DFT results

Ga on Zn's site next to S on O's site in wurtzite ZnO (P63mc) was studied in HSE06 hybrid DFT (remark: shallow levels aren't counted), where its charge state with the lowest formation energy at every E_F in the gap equals 1 e.